Crystal & Symmetry & Case & Method & Remark & Result & lab value \\
\hline
Sn2BiTe & I41/amd & - & r²SCAN+rVV10 & - & average QTAIM charge of Sn 0.44 e; average QTAIM charge of Bi -0.25 e; average QTAIM charge of Te -0.62 e & - \\
SnIrSe & P21/c & - & r2SCAN meta-GGA & - & theoretical energy gap 0.55 eV & - \\
LuFe$_{2}$O$_{4}$ & Pm, #6 & - & r²SCAN+U & - & shear modulus of elasticity 73.7 GPa; elastic modulus (E) 193 GPa; Poisson coefficient 0.31; calculated density 7.46 g/cm³; modulus of hydrostatic compression 160 GPa; A$_{U}$ 0.42 & bulk modulus = 170 GPa (M2 monoclinic Pm high-pressure form, powder, 298 K, high-pressure phase, extrapolated to zero pressure, synchrotron XRD) \\
Sr2CoAuN & P4/mmm & Fe substituting for Au, 1 in 6 & r2SCAN meta-GGA & doubtful: the cells may be in different spin or electronic states, so their differences needn't come from the stated change & ΔE$_{sub}$ 2.78 eV & - \\
Pu$_{2}$ClF$_{6}$ & Immm, #71 & - & r2SCAN meta-GGA & - & spontaneous magnetization 0.76 T; spin polarisation at the Fermi level 100 % & - \\
Mn2Co3Al & P-3m1 & - & DFT (PBEsol) & - & formation energy from the elements -0.23 eV/atom & - \\
KZrVF$_{7}$ & Pnna, #52 & - & r²SCAN+U & - & bandgap pressure coefficient α$_{P}$ -42.2 meV/GPa; theoretical dE_g/d ln V 1.66 eV; theoretical logarithmic volume derivative of the minimum direct bandgap 1.69 eV; logarithmic derivative of the magnetic moment with respect to volume 0.00; modulus of hydrostatic compression 39.3 GPa & - \\
K2Li3FeO4 & P21/c & - & r²SCAN+U & - & nearest-neighbour Fe–O distance 1.88 Å; nearest-neighbour Li–O distance 1.90 Å; nearest-neighbour K–Li distance 2.70 Å; nearest-neighbour K–O distance 2.70 Å & - \\